DFT results

PET-MAD-S 1.6+D3(BJ) (machine-learned potential) predicts that Ga1 In1 P1 Sb1 in #26 has a unit cell volume (8 atoms) of 213.0 Å³.

DFT (PBEsol) predicts that Co1 Pd7 in #225 has a conventional cell volume (Z = 4) of 453.8 Å³.

r2SCAN+U+rVV10 predicts that Cl6 Cr1 K1 Sc1 in #15 has a volume of the conventional unit cell of 980.6 Å³ and a number of formula units Z of 4.

HISS predicts that InGaAl2B2Sb6 in C2 has a unit cell volume of 615.2 Å³ and a number of formula units Z of 2.